{"formula": "Mn2MgGe4O12", "sg": "No. 5", "xc": "HSE", "calculated minimum direct band gap [eV]": 2.76}